PBEsol, harmonic predicts that TlScSe2 [R-3m] (element: Tl) has a ratio of upper to lower edge frequency of the lowest phonon band gap (PBEsol, 1 if no gap) of 1.07, a harmonic ZPVE at the GGA-PBEsol level of 22.5 meV per atom, a phonon entropy at 298 K calculated with the PBEsol functional of 172.8 J/(mol K), an average Tl vibrational frequency (PBEsol) of 44 cm^-1, a mean force constant of Tl (PBEsol) of 27 N/m and a PBEsol rms displacement of Tl along one axis at 0 K of 0.0449 Å.
PBEsol, harmonic predicts that cadmium metaborate (CdB2O4) [Ama2] has a ratio of upper to lower edge frequency of the lowest phonon band gap (PBEsol, 1 if no gap) of 1, a harmonic ZPVE at the GGA-PBEsol level of 105.3 meV per atom and a phonon entropy at 298 K calculated with the PBEsol functional of 91.0 J/(mol K).